CaMn2F6 (Pbcn) | r²SCAN+DMFT at 600 K, paramagnetic | largest unscreened (instantaneous) local moment along one axis within DMFT: 4.93 Bohr magnetons | largest long-lived local moment of the paramagnet along a single axis from dynamical mean-field theory: 4.93 Bohr magnetons | paramagnetic DFT+DMFT gap: 6.3 eV